First-principles data

| crystal | space group | functional | result |
|---|---|---|---|
| C$_{13}$H$_{9}$ClF$_{5}$N | Pc, No. 7 | r²SCAN+rVV10 | V$_{zz}$ at the N nucleus -3.20 ×10²¹ V/m²; N quadrupolar asymmetry parameter η$_{Q}$ 0.88; absolute value of eQV_zz/h at the nitrogen nucleus 1.58 MHz; highest nuclear quadrupole resonance frequency of nitrogen 1.53 MHz; V$_{zz}$ at the Cl nucleus -3.90 ×10²¹ V/m²; Cl quadrupolar asymmetry parameter η$_{Q}$ 0.61 |
| rubidium calcium cadmium bromide (RbCaCdBr$_{5}$) | C2/c, No. 15 | r²SCAN+rVV10 | V$_{zz}$ at the Rb nucleus 3.75 ×10²¹ V/m²; Rb quadrupolar asymmetry parameter η$_{Q}$ 0.18; absolute value of eQV_zz/h at the rubidium nucleus 12.1 MHz; highest nuclear quadrupole resonance frequency of rubidium 6.08 MHz; V$_{zz}$ at the Ca nucleus -2.34 ×10²¹ V/m²; Ca quadrupolar asymmetry parameter η$_{Q}$ 0.17 |
| silver cadmium gallium sulfide (AgCd$_{2}$GaS$_{4}$) | I$\bar{4}$2m, No. 121 | r2SCAN | V$_{zz}$ at the Ag nucleus 6.32 ×10²¹ V/m²; Ag quadrupolar asymmetry parameter η$_{Q}$ 0.00; V$_{zz}$ at the Cd nucleus -0.23 ×10²¹ V/m²; Cd quadrupolar asymmetry parameter η$_{Q}$ 0.00; V$_{zz}$ at the Ga nucleus 0.08 ×10²¹ V/m²; Ga quadrupolar asymmetry parameter η$_{Q}$ 0.00 |
| yttrium magnesium indium telluride (YMgInTe$_{3}$) | Cmcm, No. 63 | r²SCAN+rVV10 | V$_{zz}$ at the In nucleus -2.25 ×10²¹ V/m²; In quadrupolar asymmetry parameter η$_{Q}$ 0.74; absolute value of eQV_zz/h at the indium nucleus 42.0 MHz; highest nuclear quadrupole resonance frequency of indium 6.69 MHz |
| Rb2LiCrBr6 | P-3m1 | r²SCAN+U+rVV10 | V$_{zz}$ at the Br nucleus 24.1 ×10²¹ V/m²; Br quadrupolar asymmetry parameter η$_{Q}$ 0.18; absolute value of eQV_zz/h at the bromine nucleus 180 MHz; highest nuclear quadrupole resonance frequency of bromine 90.2 MHz |
| Rh$_{5}$GaAl$_{4}$ intermetallic | P4/mmm, No. 123 | r2SCAN | V$_{zz}$ at the Ga nucleus -0.85 ×10²¹ V/m²; Ga quadrupolar asymmetry parameter η$_{Q}$ 0.00; absolute value of eQV_zz/h at the gallium nucleus 3.51 MHz; highest nuclear quadrupole resonance frequency of gallium 1.76 MHz |
| Ag$_{2}$RbAsSe$_{4}$ | I222, No. 23 | r²SCAN+rVV10 | V$_{zz}$ at the As nucleus -1.31 ×10²¹ V/m²; As quadrupolar asymmetry parameter η$_{Q}$ 0.59; absolute value of eQV_zz/h at the arsenic nucleus 9.89 MHz; highest nuclear quadrupole resonance frequency of arsenic 5.22 MHz; V$_{zz}$ at the Se nucleus 47.9 ×10²¹ V/m²; Se quadrupolar asymmetry parameter η$_{Q}$ 0.53 |
| lithium americium ruthenium oxide (LiAm$_{2}$RuO$_{6}$) | P2$_{1}$/c, No. 14 | r2SCAN | V$_{zz}$ at the Li nucleus -0.138 ×10²¹ V/m²; Li quadrupolar asymmetry parameter η$_{Q}$ 0.48; absolute value of eQV_zz/h at the lithium nucleus 0.134 MHz; highest nuclear quadrupole resonance frequency of lithium 0.069 MHz; V$_{zz}$ at the Ru nucleus -2.01 ×10²¹ V/m²; Ru quadrupolar asymmetry parameter η$_{Q}$ 0.96 |